HSE gives a neutral vacancy on the Mg sublattice (VMg) (site 1 of 3) in Cd1 Mg3 O7 Zn3 (space group Cm) (28 atoms/cell) a theoretical energy gap between occupied and unoccupied states of 0.886 eV and a maximum atom-resolved spin moment of 0.497 Bohr magnetons.

r²SCAN gives a substitutional Al impurity at the Ge site (AlGe) (site 5 of 6) in ordered Sn₀.₃₁₂₅Ge₀.₃₇₅Si₀.₃₁₂₅ (space group P1) (1-in-12 replacement) a theoretical energy gap between occupied and unoccupied states of 0.000 eV.

LDA predicts that Al20 As11 Ga4 Sb12 Si1 (space group P3m1) has a theoretical energy gap between occupied and unoccupied states of 0.000 eV.

r²SCAN gives a substitutional Sb impurity at the Te site (SbTe) (site 3 of 3) in Mo2 S5 Te3 W2 (space group P3m1) (1-in-9 replacement) a theoretical energy gap between occupied and unoccupied states of 0.000 eV.

vdW-DF2 predicts that a substitutional W impurity at the Sn site (WSn) in Cu2 S4 Sn1 Zn1 (space group I4̄) (1-in-4 replacement) has a theoretical energy gap between occupied and unoccupied states of 0.000 eV.

HSE gives C substituting for Se (site 2 of 3) in Cu2CdSiSe4 (space group Pmn21) (1 in 16) a theoretical energy gap between occupied and unoccupied states of 0.071 eV and a maximum atom-resolved spin moment of 0.000 Bohr magnetons.

HSE gives a substitutional Sn impurity at the Sb site (SnSb) (site 3 of 3) in Ga2 In2 P1 Sb3 (space group Pmm2) (1-in-12 replacement) a theoretical energy gap between occupied and unoccupied states of 0.000 eV.

r2SCANh predicts that stannite Cu₂CdSnS₄ has a theoretical energy gap between occupied and unoccupied states of 0.908 eV.

N12 gives InGaSb2 (space group Pm) a theoretical energy gap between occupied and unoccupied states of 0.000 eV.

GAM predicts that ordered Hg₀.₇₅Zn₀.₂₅Se (space group I4̄2m) has a theoretical energy gap between occupied and unoccupied states of 0.000 eV.

optB88-vdW predicts that Se substituting for O in K2H6PbO6 (space group R-3) (1 in 24) has a theoretical energy gap between occupied and unoccupied states of 1.325 eV.

HSE predicts that a substitutional Zn impurity at the vanadium site (Zn_{V}) in Mg1 O6 V2 (space group C2/m) (1-in-6 replacement) has a theoretical energy gap between occupied and unoccupied states of 1.358 eV.